Crystal  Space group  Functional  Result
LaIrGe  No. 109  PBEsol  unit cell volume (Z = 4) 265.0 Å³; volume per atom 22.09 Å³
IrIn2  No. 123  PBEsol  cell volume V (Z = 1) 59.95 Å³
LaYTe6  No. 38  PBE+D3(BJ)  unit cell volume 481.0 Å³; number of formula units Z 2
ScHfAu  No. 216  PBE  cell volume (Z = 4) 283.8 Å³
ordered Hf0.5Ti0.5O2  No. 4  PBEsol  volume of the conventional unit cell 120.7 Å³; number of atoms in the cell 12
CaYIr2Ga  No. 44  HISS  volume of the unit cell (Z = 2) 200.5 Å³
Mo10RuFe4  No. 38  PBE  volume of the unit cell (Z = 4) 861.0 Å³
ordered In0.25Ga0.75Se  No. 221  r2SCAN  cell volume V 174.6 Å³; number of atoms in the cell 8